Compound	Symmetry	Theory	Result
GaTi₃C	Cmcm, #63	MS-PBEl	average DOS within approximately ±0.4 eV of the Fermi level 0.631 states/eV per atom
Al₆NbZr	C2/m, #12	r2SCAN	D_calc 4.332 g/cm3; mean nearest-neighbour distance 2.729 Å; a-axis length 9.613 Å; unit-cell edge length b 3.881 Å; c-axis lattice parameter 7.775 Å; β (conventional cell) 113.9 degrees
Al₂Mg₂₃Sr₄₇P₄₈	Pm, #6	LAK	magnetization M 0.00 μ_B/atom
Ca5PdAg2	Pbam	r2SCAN	CIELAB lightness 85; a* coordinate in CIELAB color space 3; yellowness (b*) 8; CIELAB chroma 9